First-principles data

formula; symmetry; theory; height of the lowest empty d state above the conduction band bottom from one-shot GW on top of HSE06 [eV]
vanadium antimonate (VSbO4); No. 109; spin-polarised G0W0@HSE06; 1.02